Simulation summary

## VCs2Te2Se (C2/m)
r2SCAN+rVV10 results
electron effective mass at 25° from the normal to the bc plane: 1.7 m₀
electron effective mass along a direction 25° from [001]: 4.3 m₀
m_e* along b: 8.4 m₀

## titanium dioxide (100) [P42/mnm]/tetragonal germanium dioxide (100)
r2SCAN+rVV10 with HSE06 band edges results
VBO (film relative to the substrate): 0.219 eV
CBO (film relative to the substrate): -0.156 eV

## In5Bi2Te (I4/mcm)
r2SCAN+rVV10 results
mass density: 8.16 g/cm³
energy relative to competing phases: 79 meV per atom
cohesive energy per atom: 2.64 eV atom⁻¹
DOS at the Fermi level: 0.48 per eV per atom

## ScSr2SbO6 (P21/c)
r²SCAN results
Pugh's ratio B/G: 1.80
speed of longitudinal sound waves: 7.04 km s⁻¹
transverse speed of sound: 3.98 km s⁻¹
average elastic wave velocity v_m: 4.43 km s⁻¹
T_D: 560 K
lower limit of lattice thermal conductivity: 1.5 W/m-K

## SnNi9Fe2 (P4/mmm)
r²SCAN results
volume per atom: 11 Å3/atom

## Na2VSO4F3 (P-1)
r2SCAN+U shifted to the HSE06 gap results
refractive index at 589 nm at 52° to the c axis: 1.53
n (λ = 589 nm, E at 37° to a): 1.55
refractive index at 589 nm in a direction 43° from the b axis: 1.57

## AlRh2Ca2 (Immm)
r²SCAN results
phonon energy ħω below which 50% of the resistivity ρ(77 K) arises: 10 meV

## Na2(NH3)H2 (Cm)
r2SCAN+rVV10 results
hole density-of-states effective mass: 1.6 m₀
effective DOS N_v (T = 300 K): 5.2e+19 cm^-3
splitting of the top two valence bands: 2.25 eV

## RuKRbCl6 (P312)
r2SCAN+rVV10 results
effective mass of conduction electrons within the a–b plane: 18 m₀

## glassy ZnO-Ga2O3-In2O3 (molar ratio 78:18.9:3)
r2SCAN+rVV10 results
remark: a learned potential made the glass
ρ: 5.490 g/cm³
elastic modulus: 98.788 GPa
average cation coordination number: 4.276
average bond distance: 1.955 Å
energy of formation: -1.718 eV atom⁻¹

## Er2TbNa3S6 (C2/m)
HSE06 results
remark: 4f levels left out
calculated E_gap: 3.2 eV

## B2 AlIr (1 1 1) (Pm-3m), outermost layer half a plane of Ir, subsurface Al
r²SCAN results
surface formation energy: 2.5 J/m^2